Simulation summary

Crystal, Space group, Theory, Remark, Result
TiPd5, Cmmm, DFT-r2SCAN, -, cell volume V (12 atoms) 178.1 Å³
tetragonal AgCuIn4, #123, DFT-PBEsol, -, cell volume V (Z = 1) 131.7 Å³
orthorhombic Ca2Ge3Ni, #69, DFT-r2SCAN, -, cell volume V (Z = 8) 1014 Å³; volume per atom 21.12 Å³
cubic cesium hexachlororhenate, #225, r²SCAN+rVV10, -, cell volume V (Z = 4) 1051 Å³; volume per atom 29.20 Å³
tetragonal I2La2N2Zn, #119, r²SCANh, -, cell volume V 349.9 Å³; number of atoms in the cell 14
orthorhombic Mg3SeTe2, #71, DFT-PBEsol, -, cell volume V (Z = 2) 286.8 Å³
Y5Ru2, C2/c, DFT-PBEsol, -, cell volume V 696.9 Å³; number of formula units Z 4
orthorhombic ordered Hf0.5Ti0.5Si2, #38, PW91, -, cell volume V 186.8 Å³; number of atoms in the cell 12; volume per atom 15.56 Å³
tetragonal Ca5Cd, #123, DFT-PBEsol, -, cell volume V 216.0 Å³; number of atoms in the cell 6
NiCu2In, P4/mmm, TPSS, -, cell volume V (4 atoms) 53.38 Å³
cubic GaNi2Zn, #225, DFT-r2SCAN, -, cell volume V 187.7 Å³; number of atoms in the cell 16; volume per atom 11.73 Å³
tetragonal BaBr2·2H2O, #129, DFT-r2SCAN, -, cell volume V 290.7 Å³; number of atoms in the cell 18; volume per atom 16.15 Å³
tetragonal NNbTi, #129, HSE12+SOC, -, cell volume V (Z = 2) 76.51 Å³
hexagonal iron(II) sulfide, #194, DFT-r2SCAN, -, cell volume V (4 atoms) 48.92 Å³
GaCr3S6, R3, DFT-r2SCAN, -, "cell volume V (hexagonal axes, 30 atoms) 520.8 Å³"
BaCuO4, P-1, DFT (LDA), -, cell volume V (12 atoms) 160.9 Å³; volume per atom 13.41 Å³
monoclinic CeCs2Li2O4, #12, DFT-r2SCAN, -, cell volume V 300.4 Å³; number of formula units Z 2
trigonal N6S2Sn6Te, #162, DFT-PBEsol, -, cell volume V (Z = 1) 236.8 Å³
rock-salt cadmium oxide, -, DFT (LDA), -, cell volume V 100.5 Å³; number of formula units Z 4
orthorhombic CuN2Zr4, #63, DFT-r2SCAN, -, cell volume V 428.4 Å³; number of atoms in the cell 28; volume per atom 15.30 Å³
HfZr3Se6, C2/m, r²SCAN+rVV10, -, cell volume V 454.8 Å³; number of formula units Z 2
hexagonal As3GaIn2, #186, DFT (LDA), -, cell volume V 310.0 Å³; number of atoms in the cell 12
germanium, -, PET-MAD-S 1.6 (machine-learned potential), -, cell volume V 184.1 Å³; number of atoms in the cell 8
trigonal CaO6SeSi, #149, DFT-r2SCAN, -, cell volume V (Z = 1) 99.37 Å³; volume per atom 11.04 Å³
cubic AgF6LiRb2, #225, DFT-r2SCAN, -, cell volume V 579.6 Å³; number of formula units Z 4
monoclinic Ca5O6Sr, #12, DFT-r2SCAN, -, cell volume V (24 atoms) 344.4 Å³
monoclinic Cd2Pt6Si, #12, PET-OMat-S (machine-learned potential), -, cell volume V (18 atoms) 310.6 Å³; volume per atom 17.25 Å³
monoclinic C3GeSi4, #6, DFT-PBEsol, -, cell volume V (8 atoms) 99.68 Å³; volume per atom 12.46 Å³
orthorhombic AlKO6Zr2, #38, MACE-MPA-0 (machine-learned potential), -, cell volume V (20 atoms) 379.7 Å³
tetragonal As2BaCu2, #139, DFT-r2SCAN, -, cell volume V (10 atoms) 208.2 Å³
tetragonal calcium titanate perovskite, -, rigid-ion Morse (force field), -, cell volume V (20 atoms) 225.7 Å³
monoclinic Cs4IrS4, #12, DFT-PBEsol, not the ground state, cell volume V (18 atoms) 616.2 Å³